At the r²SCAN+U shifted to the HSE06 gap level, trigonal NaMnMoF$_{6}$ [No. 163] shows an ordinary refractive index at 589 nm of 1.54 and a c-axis refractive index at 589 nm of 1.50. At the r²SCAN+rVV10 with HSE06 band edges level, a film of NaTl-type LiGa (100) on orthorhombic Sr$_{3}$GeO (010) (remark: this method failed a lab check: a barrier's change between two metals on one substrate) shows a Schottky barrier height for electrons of 0.79 eV and a Schottky barrier height for holes of -0.13 eV.